| Formula | Space group | Functional | Calculated electronic band gap E_g in the nonpolar reference state [eV] |
|---|---|---|---|
| Ge3TeSe2 | P3m1 | r2SCAN+rVV10 | 0.18 |
| ZnSc2VO6 | P1 | r2SCAN+U | 1.18 |